crystal & symmetry & case & method & result \\
\hline
Cl₂OSe & P2₁/m & at 1.5 GPa & BLYP+D3 & calculated VBM–CBM gap 1.7 eV \\
Ce₇Ni₃ & P6₃mc & - & r2SCAN & magnetic moment 0.0 μB per atom \\
Cd2MnTe3 & P3m1 & - & r²SCAN+rVV10 & shear modulus 13 GPa; Young's modulus E 35 GPa \\
O₆PbRaSi₂ & Cmcm & at a temperature of 300 K & r2SCAN & LTC along the b-axis 0.92 W/m·K \\